DFT results

compound & symmetry & system & method & remark & result & expt. \\
\hline
monoclinic C$_{16}$H$_{24}$I$_{4}$CuN$_{2}$ & C2 & - & HSE06+D3 & - & magnetic moment 0.0 μ_B/atom & - \\
film of monoclinic tantalum pentoxide (100) on hexagonal tungsten diselenide (0001) & - & - & r2SCAN+rVV10 & - & work of separation per unit area 0.425 J m-2; shortest interatomic distance across the interface 3.08 Å; interface dipole Δ 0.272 eV & - \\
orthorhombic CuTe$_{5}$ & Cmmm & - & DFT-PBEsol & - & density of states N(E) averaged over approximately E$_{F}$ ± 0.2 eV 0.413 states/eV per atom & - \\
ZB gallium monoarsenide & - & - & PBE+D3 & - & bulk modulus B 68 GPa & bulk modulus 75.3 GPa (298 K, adiabatic) \\
trigonal Al$_{4}$Hg$_{3}$Li$_{6}$SiS$_{14}$ & P3 & P at the S position ($\mathrm{P_{S}}$) & the study of a defect (r2SCAN, against HSE06's band edges) & - & defect formation energy at mid-gap under the most favorable growth conditions 0.93 eV & - \\
monoclinic Ga$_{2}$In$_{2}$Mg$_{7}$ (100) & C2/m & thickness t = 3.4 Å & DFT-r2SCAN & - & density of states N(E) averaged over approximately E$_{F}$ ± 0.2 eV 0.588 states/eV per atom & - \\
monoclinic manganese disulfate (Mn(SO$_{4}$)$_{2}$) & C2/m & (100) surface plane, O termination above S, O and 2 O, from the bulk band edges & DFT-HSE06 & - & surface EA 7.5 eV & - \\
SrCrF6 & R-3 & - & PET-OMat-S (machine-learned potential) & doubtful: it relaxed to a cell whose proportions differ from the given one's by over 8% & c$_{44}$ 29.74 GPa; VRH Poisson's ratio 0.155; longitudinal wave velocity of the polycrystalline aggregate 3.604 km/s; speed of sound (shear waves, polycrystal) 2.303 km/s; Debye temperature derived from elastic moduli 287.1 K & - \\
monoclinic FeCuY$_{2}$O$_{6}$ & P2$_{1}$/c & - & r2SCAN+U & - & EFG asymmetry (Y) 0.39; EFG asymmetry (Cu) 0.05 & - \\
monoclinic CuSb$_{2}$Xe$_{2}$F$_{16}$ & P2$_{1}$/c & - & r2SCAN+rVV10 & - & effective mass of holes in the a direction 13 m0 & - \\
Bi2MgS4 & C2/m & - & HSE06 + spin-orbit coupling & - & intrinsic Seebeck coefficient at 900 K with DOS scattering -682 uV/K & - \\
Zr2NiPdAu2In2 & P-4m2 & - & DFT-r2SCAN & - & number of 5d electrons per gold atom in filled states 9.5; E$_{F}$-referenced center of mass of the occupied Au 5d partial DOS -5.48 eV; number of 5s electrons per indium atom in filled states 1.2; E$_{F}$-referenced center of mass of the occupied In 5s partial DOS -6.60 eV; number of 5p electrons per indium atom in filled states 2.6; E$_{F}$-referenced center of mass of the occupied In 5p partial DOS -3.35 eV & - \\
monoclinic MnCa$_{5}$O$_{6}$ & C2/m & - & r2SCAN+U & - & distance to the convex hull 16 meV per atom; theoretical density 3.66 g/cm³ & - \\
LiNbO3-type ZnPbO$_{3}$ & R3c & - & HSE06 + spin-orbit coupling & - & intrinsic Seebeck coefficient at 900 K with DOS scattering -584 uV/K & - \\
rhombohedral Hf$_{2}$GeSb & R3m & - & DFT-r2SCAN & - & ρλ product along the least favorable axis 42.1 ×10⁻¹⁶ Ω m² & - \\
Li2CuCl3 & I4/mmm & - & DFT-PBEsol & - & electron band mass 0.39 m0 & - \\
trigonal WMo$_{2}$V$_{8}$Hf & P3m1 & under 10 GPa pressure & DFT-r2SCAN & - & volume strain ε$_{V}$ -4.226 % & - \\
orthorhombic Pt$_{2}$B (010) & Pnnm & thickness t = 13.9 Å & DFT-r2SCAN & doubtful & density of states N(E) averaged over approximately E$_{F}$ ± 0.2 eV 0.262 states/eV per atom & - \\
orthorhombic Cr$_{6}$CaGe$_{6}$ & Amm2 & - & DFT-r2SCAN & - & Ca-site V$_{zz}$ 0.42 ×10²¹ V/m²; EFG asymmetry (Ca) 0.32; size of the Ca NMR quadrupolar coupling C$_{Q}$ 0.413 MHz; highest nuclear quadrupole resonance frequency of calcium 0.088 MHz & - \\
monoclinic Rb3LiPu2S6 & C2/m, monoclinic & - & r2SCAN+rVV10 shifted to the HSE06 gap & - & RI at 589 nm (close to the ab-plane normal) 2.27; n (E ∥ b, λ = 589 nm) 2.77; refractive index at 589 nm for light polarized at 3° to a 3.03 & - \\
cubic AlAgMgSc & F$\bar{4}$3m & - & DFT-r2SCAN & - & mean atoms-in-molecules (AIM) basin volume for Sc 12.4 Å³; mean atoms-in-molecules (AIM) basin volume for Mg 6.2 Å³; mean atoms-in-molecules (AIM) basin volume for Ag 28.5 Å³; mean atoms-in-molecules (AIM) basin volume for Al 28.5 Å³ & - \\
monoclinic AuTeO$_{4}$ & C2/m & - & DFT-HSE06 & - & computed bandgap energy 1.4 eV & - \\
orthorhombic Ba$_{2}$ZnAs$_{2}$(010)/hexagonal cadmium sulfide (10$\bar{1}$0) junction, lattice match 2 & - & - & r2SCAN+rVV10 with HSE06 band edges & - & valence band offset E$_{v}$(film) − E$_{v}$(substrate) 1.33 eV; conduction band offset E$_{c}$(film) − E$_{c}$(substrate) 0.259 eV & - \\
orthorhombic EuSeO$_{3}$Cl & Pnma & 300 K & DFT-r2SCAN & - & median v$_{g}$ of heat-carrying phonons along the κ$_{max}$ direction 2.1 km/s; κ-weighted median phonon lifetime for transport along the most conductive direction 2.2 ps & - \\